Simulation summary

chalcopyrite InGaP2 (space group I-42d), P on In's site
functional: hybrid DFT (HSE06)
trap level Et − Ev (2+/+): 0.89 eV
trap depth Ec − Et (2+/+): 1.08 eV
trap level Et − Ev (+/0): 1.16 eV
trap depth Ec − Et (+/0): 0.80 eV
trap level Et − Ev (0/-): 1.77 eV
trap depth Ec − Et (0/-): 0.20 eV

triclinic Mo2S3 (space group P-1)
functional: hybrid DFT (HSE06)
calculated minimum direct energy gap: 0.48 eV